First-principles data

Q: What does r²SCAN give for monoclinic LiCuSO$_{5}$H (P2$_{1}$/m)?
A: The 300 K effective density of valence-band states N$_{V}$ is 6.5e+20 per cm³, the energy separation to the next valence band of the same spin is 0.10 eV and the energy separation between the spin-up and spin-down valence-band maxima is 0.01 eV.

Q: What does r2SCAN+rVV10 give for Rb3LiPa3S8 (R-3m, No. 166)?
A: The 300 K effective density of valence-band states N$_{V}$ is 6.5e+20 per cm³, the energy separation to the next valence band of the same spin is 0.00 eV and the energy separation between the spin-up and spin-down valence-band maxima is 1.96 eV.

Task: estimate the r²SCAN result for monoclinic ZrPu$_{3}$Rb$_{2}$O$_{12}$ (Cm).
Answer: 300 K effective density of valence-band states N$_{V}$ 3.9e+20 per cm³, energy separation to the next valence band of the same spin 0.10 eV and energy separation between the spin-up and spin-down valence-band maxima 1.12 eV

Q: What does r2SCAN+rVV10 give for monoclinic NpLa$_{2}$Rb$_{3}$Se$_{6}$ (C2/m)?
A: The 300 K effective density of valence-band states N$_{V}$ is 1.6e+20 per cm³, the energy separation to the next valence band of the same spin is 0.00 eV and the energy separation between the spin-up and spin-down valence-band maxima is 1.25 eV.

Q: What does r²SCAN give for monoclinic EuNa$_{2}$IO$_{6}$ (P2$_{1}$/c)?
A: The 300 K effective density of valence-band states N$_{V}$ is 7.3e+19 per cm³, the energy separation to the next valence band of the same spin is 0.00 eV and the energy separation between the spin-up and spin-down valence-band maxima is 0.43 eV.

Task: estimate the r2SCAN+rVV10 result for Cs2CeScSe4 (P-3m1).
Answer: 300 K effective density of valence-band states N$_{V}$ 9.3e+20 per cm³, energy separation to the next valence band of the same spin 1.55 eV and energy separation between the spin-up and spin-down valence-band maxima 1.52 eV

Q: What does r2SCAN+rVV10 give for monoclinic Pu$_{2}$Na$_{3}$SbSe$_{6}$ (C2/m)?
A: The 300 K effective density of valence-band states N$_{V}$ is 1e+20 per cm³, the energy separation to the next valence band of the same spin is 0.00 eV and the energy separation between the spin-up and spin-down valence-band maxima is 0.71 eV.